Simulation summary

r²SCAN with HSE06 band edges gives S on F's site in Mg2(SeO3)F2 in Pnma a zero-phonon line (ZPL) for electron capture at q = 0 of 3.06 eV, a reorganisation energy λ for electron capture by a centre of charge 0 of 0.90 eV, a ⟨ħω⟩ (e⁻ capture, initial q = 0) of 69 meV, a HR factor S, lower limit (e⁻ capture, charge state 0) of 13.0, a classical ΔE_b for nonradiative electron capture at charge 0 of 1.31 eV and a free-to-bound emission peak (radiative electron capture, initial q = 0) of 2.17 eV. r²SCAN with HSE06 band edges gives Ti on the Al site in BaAl₂(P₂O₇)₂ in P-1 a ZPL energy for hole capture by the 0 charge state of 3.95 eV, a structural relaxation energy after a defect of charge 0 captures a hole of 1.12 eV, a mean energy of the phonons coupled to hole capture by a centre of charge 0 of 106 meV, a lower bound on the HR factor for hole capture at charge 0 of 10.5, a classical hole capture barrier from the configuration coordinate diagram (initial charge 0) of 1.79 eV and an emission maximum assuming radiative hole capture by a center of charge 0 of 2.83 eV. r²SCAN with HSE06 band edges predicts that the Cu interstitial in Zn₃O(SO₄)₂ in P2₁/m (remark: further charges may be stable) has a zero-phonon line (ZPL) for electron capture at q = +2 of 3.61 eV, a reorganisation energy λ for electron capture by a centre of charge +2 of 1.31 eV, a ⟨ħω⟩ (e⁻ capture, initial q = +2) of 73 meV, a classical ΔE_b for nonradiative electron capture at charge +2 of 1.00 eV, a free-to-bound emission peak (radiative electron capture, initial q = +2) of 2.30 eV and a free-to-bound emission linewidth at 300 K (electron capture in charge state +2) of 0.77 eV. r²SCAN with HSE06 band edges predicts that a missing O atom in La₄SiO₈ in Pnma (site 8d at 0.0 0.51 0.26) has a ZPL energy for hole capture by the +1 charge state of 3.81 eV, a structural relaxation energy after a defect of charge +1 captures a hole of 1.04 eV, a mean energy of the phonons coupled to hole capture by a centre of charge +1 of 47 meV, a lower bound on the HR factor for hole capture at charge +1 of 22.2, a classical hole capture barrier from the configuration coordinate diagram (initial charge +1) of 1.85 eV and an emission maximum assuming radiative hole capture by a center of charge +1 of 2.77 eV. r²SCAN+rVV10 with HSE06 band edges gives Si on the Ga site in gallium telluride (Ga₂Te₃) in Cc (site 4a at 0.03 0.25 0.5) (remark: further charges may be stable) a ZPL energy for hole capture by the -1 charge state of 0.91 eV and a structural relaxation energy after a defect of charge -1 captures a hole of 0.67 eV. r²SCAN with HSE06 band edges gives a missing Mg atom in MgSiO₃ orthopyroxene (site 8c at 0.14 0.12 0.51) a zero-phonon line (ZPL) for electron capture at q = -1 of 3.84 eV, a reorganisation energy λ for electron capture by a centre of charge -1 of 1.45 eV, a ⟨ħω⟩ (e⁻ capture, initial q = -1) of 87 meV, a HR factor S, lower limit (e⁻ capture, charge state -1) of 16.6, a classical ΔE_b for nonradiative electron capture at charge -1 of 0.98 eV and a free-to-bound emission peak (radiative electron capture, initial q = -1) of 2.39 eV. r²SCAN with HSE06 band edges gives Si on the vanadium site in zircon-type LuVO₄ (remark: further charges may be stable) a zero-phonon line (ZPL) for electron capture at q = 0 of 3.04 eV, a reorganisation energy λ for electron capture by a centre of charge 0 of 0.98 eV, a ⟨ħω⟩ (e⁻ capture, initial q = 0) of 63 meV, a HR factor S, lower limit (e⁻ capture, charge state 0) of 15.4, a classical ΔE_b for nonradiative electron capture at charge 0 of 1.09 eV and a free-to-bound emission peak (radiative electron capture, initial q = 0) of 2.07 eV. r²SCAN with HSE06 band edges gives a missing Pt atom in PtGeSe in Pca2₁ (remark: further charges may be stable) a ZPL energy for hole capture by the +1 charge state of 0.45 eV, a structural relaxation energy after a defect of charge +1 captures a hole of 0.34 eV, a mean energy of the phonons coupled to hole capture by a centre of charge +1 of 15 meV, a lower bound on the HR factor for hole capture at charge +1 of 23.0 and a classical hole capture barrier from the configuration coordinate diagram (initial charge +1) of 0.01 eV. r²SCAN+rVV10 with HSE06 band edges gives a missing Mg atom in magnesium cadmium telluride (Mg₃CdTe₄) in P-4m2 (site 2f at 0.5 0.5 0.25) a zero-phonon line (ZPL) for electron capture at q = -1 of 1.43 eV, a reorganisation energy λ for electron capture by a centre of charge -1 of 0.46 eV, a ⟨ħω⟩ (e⁻ capture, initial q = -1) of 16 meV, a HR factor S, lower limit (e⁻ capture, charge state -1) of 28.3, a classical ΔE_b for nonradiative electron capture at charge -1 of 0.51 eV and a free-to-bound emission peak (radiative electron capture, initial q = -1) of 0.97 eV. r²SCAN with HSE06 band edges predicts that Cu on the Li site in NaCl-type LiH has a zero-phonon line (ZPL) for electron capture at q = +1 of 2.40 eV, a reorganisation energy λ for electron capture by a centre of charge +1 of 0.85 eV, a ⟨ħω⟩ (e⁻ capture, initial q = +1) of 129 meV, a HR factor S, lower limit (e⁻ capture, charge state +1) of 6.6, a classical ΔE_b for nonradiative electron capture at charge +1 of 0.70 eV and a free-to-bound emission peak (radiative electron capture, initial q = +1) of 1.55 eV. r²SCAN with HSE06 band edges gives Mg on the In site in zinc indium gallium oxide (ZnInGaO₄) in Cmcm (remark: further charges may be stable) a zero-phonon line (ZPL) for electron capture at q = 0 of 1.65 eV, a reorganisation energy λ for electron capture by a centre of charge 0 of 1.00 eV, a ⟨ħω⟩ (e⁻ capture, initial q = 0) of 49 meV, a HR factor S, lower limit (e⁻ capture, charge state 0) of 20.4, a classical ΔE_b for nonradiative electron capture at charge 0 of 0.10 eV and a free-to-bound emission peak (radiative electron capture, initial q = 0) of 0.65 eV. r²SCAN+rVV10 with HSE06 band edges predicts that Se on Zn's site in MgZnSe2 in Cm (site 2a at 0.75 0 0.25) (remark: further charges may be stable) has a ZPL energy for hole capture by the -2 charge state of 1.95 eV, a structural relaxation energy after a defect of charge -2 captures a hole of 0.43 eV, a mean energy of the phonons coupled to hole capture by a centre of charge -2 of 23 meV, a lower bound on the HR factor for hole capture at charge -2 of 18.3, a classical hole capture barrier from the configuration coordinate diagram (initial charge -2) of 1.34 eV and an emission maximum assuming radiative hole capture by a center of charge -2 of 1.52 eV. r²SCAN with HSE06 band edges gives Cr on Ca's site in SrCaSi in Pnma a ZPL energy for hole capture by the -1 charge state of 0.46 eV, a structural relaxation energy after a defect of charge -1 captures a hole of 0.13 eV, an emission maximum assuming radiative hole capture by a center of charge -1 of 0.34 eV and a 300 K emission peak width (FWHM) for capture of a VBM hole by the -1 charge state of 0.19 eV. r²SCAN with HSE06 band edges predicts that N on O's site in Sr5Ga6O14 in P21/c (site 4e at 0.34 0.24 0.64) has a ZPL energy for hole capture by the -1 charge state of 2.58 eV, a structural relaxation energy after a defect of charge -1 captures a hole of 1.07 eV, a mean energy of the phonons coupled to hole capture by a centre of charge -1 of 45 meV, a lower bound on the HR factor for hole capture at charge -1 of 23.5, a classical hole capture barrier from the configuration coordinate diagram (initial charge -1) of 0.53 eV and an emission maximum assuming radiative hole capture by a center of charge -1 of 1.51 eV. r²SCAN+rVV10 with HSE06 band edges predicts that a Se self-interstitial in cadmium zinc selenide (Cd₃ZnSe₄) in P-43m has a zero-phonon line (ZPL) for electron capture at q = +1 of 1.34 eV, a reorganisation energy λ for electron capture by a centre of charge +1 of 0.24 eV, a ⟨ħω⟩ (e⁻ capture, initial q = +1) of 22 meV, a HR factor S, lower limit (e⁻ capture, charge state +1) of 11.0, a classical ΔE_b for nonradiative electron capture at charge +1 of 1.26 eV and a free-to-bound emission peak (radiative electron capture, initial q = +1) of 1.10 eV. r²SCAN with HSE06 band edges predicts that Si on the vanadium site in bismuth magnesium vanadium oxide (BiMgVO₅) in P2₁/c (remark: further charges may be stable) has a zero-phonon line (ZPL) for electron capture at q = 0 of 3.21 eV, a reorganisation energy λ for electron capture by a centre of charge 0 of 1.20 eV, a ⟨ħω⟩ (e⁻ capture, initial q = 0) of 63 meV, a HR factor S, lower limit (e⁻ capture, charge state 0) of 19.1, a classical ΔE_b for nonradiative electron capture at charge 0 of 0.85 eV and a free-to-bound emission peak (radiative electron capture, initial q = 0) of 2.02 eV. r²SCAN with HSE06 band edges predicts that O on the N site in CaMg₃SiN₄ in I4₁/a (site 16f at 0.09 0.42 0.18) has a ZPL energy for hole capture by the 0 charge state of 3.37 eV, a structural relaxation energy after a defect of charge 0 captures a hole of 1.17 eV, a mean energy of the phonons coupled to hole capture by a centre of charge 0 of 58 meV, a lower bound on the HR factor for hole capture at charge 0 of 20.1 and an emission maximum assuming radiative hole capture by a center of charge 0 of 2.20 eV. r²SCAN with HSE06 band edges predicts that a Ge self-interstitial in K2NiF4-type Ca₂GeO₄ has a ZPL energy for hole capture by the -1 charge state of 3.57 eV, a structural relaxation energy after a defect of charge -1 captures a hole of 1.34 eV, a mean energy of the phonons coupled to hole capture by a centre of charge -1 of 48 meV, a lower bound on the HR factor for hole capture at charge -1 of 27.9, a classical hole capture barrier from the configuration coordinate diagram (initial charge -1) of 0.93 eV and an emission maximum assuming radiative hole capture by a center of charge -1 of 2.23 eV. r²SCAN with HSE06 band edges predicts that a missing F atom in rutile ZnF₂ in P4₂/mnm has a ZPL energy for hole capture by the -1 charge state of 4.48 eV, a structural relaxation energy after a defect of charge -1 captures a hole of 1.93 eV, a mean energy of the phonons coupled to hole capture by a centre of charge -1 of 36 meV, a lower bound on the HR factor for hole capture at charge -1 of 53.3, a classical hole capture barrier from the configuration coordinate diagram (initial charge -1) of 0.84 eV and an emission maximum assuming radiative hole capture by a center of charge -1 of 2.55 eV. r²SCAN with HSE06 band edges gives a missing As atom in loellingite FeAs₂ (remark: further charges may be stable) a zero-phonon line (ZPL) for electron capture at q = +2 of 0.80 eV, a reorganisation energy λ for electron capture by a centre of charge +2 of 0.11 eV, a ⟨ħω⟩ (e⁻ capture, initial q = +2) of 35 meV, a HR factor S, lower limit (e⁻ capture, charge state +2) of 3.2, a classical ΔE_b for nonradiative electron capture at charge +2 of 1.04 eV and a free-to-bound emission peak (radiative electron capture, initial q = +2) of 0.69 eV. r²SCAN with HSE06 band edges predicts that Si on the P site in yttrium phosphide (YP₅) in P2₁/m (site 4f at 0.38 0.59 0.05) has a zero-phonon line (ZPL) for electron capture at q = 0 of 0.42 eV, a reorganisation energy λ for electron capture by a centre of charge 0 of 0.18 eV, a ⟨ħω⟩ (e⁻ capture, initial q = 0) of 35 meV, a HR factor S, lower limit (e⁻ capture, charge state 0) of 5.2 and a classical ΔE_b for nonradiative electron capture at charge 0 of 0.08 eV. r²SCAN+rVV10 with HSE06 band edges predicts that a Se self-interstitial in magnesium indium selenide (Mg₂In₂Se₅) in P-3m1 has a zero-phonon line (ZPL) for electron capture at q = +1 of 0.94 eV and a reorganisation energy λ for electron capture by a centre of charge +1 of 0.74 eV. HSE06 gives Li on the Zn site in orthorhombic ZnSiN₂ (remark: further charges may be stable) a zero-phonon line (ZPL) for electron capture at q = 0 of 4.24 eV, a reorganisation energy λ for electron capture by a centre of charge 0 of 0.85 eV, a ⟨ħω⟩ (e⁻ capture, initial q = 0) of 75 meV, a HR factor S, lower limit (e⁻ capture, charge state 0) of 11.3, a classical ΔE_b for nonradiative electron capture at charge 0 of 3.39 eV and a free-to-bound emission peak (radiative electron capture, initial q = 0) of 3.39 eV. r²SCAN with HSE06 band edges predicts that a Si antisite on the C site in 3C-SiC has a zero-phonon line (ZPL) for electron capture at q = +1 of 1.65 eV, a reorganisation energy λ for electron capture by a centre of charge +1 of 0.28 eV, a ⟨ħω⟩ (e⁻ capture, initial q = +1) of 87 meV, a HR factor S, lower limit (e⁻ capture, charge state +1) of 3.2, a classical ΔE_b for nonradiative electron capture at charge +1 of 1.70 eV and a free-to-bound emission peak (radiative electron capture, initial q = +1) of 1.37 eV.